{"compound": "YZnSn", "space_group": "P63/mmc", "system": "(0001) surface, ending in half a plane of Y over Sn", "method": "DFT (r2SCAN)", "average surface stress (fxx + fyy)/2 (positive in tension) [N/m]": -0.6}
{"compound": "m-HfO2(11-1) surface", "method": "DFT (r2SCAN)", "valence band maximum below the vacuum level [eV]": 6.83}
{"compound": "La2CoRuSi2", "space_group": "P-4m2", "method": "DFT (r2SCAN)", "L* (CIELAB colour)": 74, "CIELAB red-green coordinate a*": -1, "colour coordinate b*": 3, "CIE 1976 a,b chroma": 3}
{"compound": "ScSb3S6(11-20) surface", "space_group": "R-3", "method": "r2SCAN+rVV10", "surface energy per unit area [J/m2]": 0.25}
{"compound": "Co5Zr4Y", "space_group": "P4/mmm", "method": "DFT (r2SCAN)", "L* (CIELAB colour)": 74, "CIELAB red-green coordinate a*": -1, "colour coordinate b*": -3, "CIE 1976 a,b chroma": 3}
{"compound": "ZrInCuSeS2", "space_group": "Cmcm", "method": "r2SCAN + SOC", "remark": "The undoped crystal's own electrons and holes change the coefficient by 10 μV/K or more up to 10¹⁸ per cm³ at 600 K and up to 10¹⁹ at 900 K, and the second set's often at heavier doping and lower temperature too. Those values hang on the gap, and on giving electrons and holes the same relaxation time. r2SCAN usually makes a gap too narrow", "undoped thermopower S at 300 K with relaxation time inversely proportional to the DOS [μV K⁻¹]": 328, "undoped thermopower S at 600 K with relaxation time inversely proportional to the DOS [μV K⁻¹]": 138, "undoped thermopower S at 900 K with relaxation time inversely proportional to the DOS [μV K⁻¹]": 73}
{"compound": "BaNi3Li2", "space_group": "P6/mmm", "system": "on the lattice of BaNi3Zn2", "method": "DFT (PBEsol)", "density of electronic states g(E) within roughly 0.2 eV on either side of the Fermi level [states/eV per atom]": 0.422, "maximum atom-resolved spin moment [μ_B]": 0.000, "isotropically averaged Drude plasma energy [eV]": 2.825, "unscreened plasma energy in the basal plane [eV]": 3.155, "Drude plasma frequency for light polarized along c [eV]": 2.010, "direction-averaged resistivity scaling figure of merit (ρ0λ) [10⁻¹⁶ Ω m²]": 21.87}
{"compound": "Nb3KO8", "space_group": "Cmcm", "system": "vacancy on the niobium sublattice, site 4c at 0 0.76 0.25", "method": "r2SCAN with HSE06 band edges", "unpaired-spin count for q = +3": 2, "unpaired-spin count for q = +2": 1, "unpaired-spin count for q = +1": 0.00, "unpaired-spin count for q = 0": 1, "unpaired-spin count for q = -1": 2, "unpaired-spin count for q = -2": 1}